Experimental results

As measured, CeBe13 (from C/T vs T^2, 2.5-14 K) is found to have a Sommerfeld coefficient of 155 mJ/(mol K²). Rh0.75Ru0.25 was studied experimentally, and its Sommerfeld coefficient equals 4.385 mJ/(mol K²). Hg (I4/mmm, β, Aa) was studied experimentally, and its Sommerfeld coefficient equals 1.37 mJ/(mol K²). TiRh3 was studied experimentally, and its Sommerfeld coefficient equals 11.4 mJ/(mol K²). CeRu2Si2 (I4/mmm, ThCr2Si2 type) was studied experimentally, and its Sommerfeld coefficient equals 350 mJ/(mol K²). Ce0.4Y0.6Pd3 was studied experimentally, and its Sommerfeld coefficient equals 4.44 mJ/(mol K²). As measured, Ni (fcc) is found to have a Sommerfeld coefficient of 7.03 mJ/(mol K²). As measured, Ag is found to have a Sommerfeld coefficient of 0.669 mJ/(mol K²). Nb (bcc) was studied experimentally, and its Sommerfeld coefficient equals 7.79 mJ/(mol K²). As measured, UBe13 (heavy fermion, low-temperature limit) is found to have a Sommerfeld coefficient of 1100 mJ/(mol K²). Cu was studied experimentally, and its Sommerfeld coefficient equals 0.71 mJ/(mol K²). As measured, NbC0.961 (pressed powder) is found to have a Sommerfeld coefficient of 2.82 mJ/(mol K²). As measured, CeIrSi3 (I4mm, BaNiSn3 type) is found to have a Sommerfeld coefficient of 120 mJ/(mol K²). As measured, ZrMn2Zn20 (Fd-3m) is found to have a Sommerfeld coefficient of 29.7 mJ/(mol K²). As measured, Th is found to have a Sommerfeld coefficient of 4.7 mJ/(mol K²). As measured, Cr0.3333TiS2 is found to have a Sommerfeld coefficient of 70 mJ/(mol K²).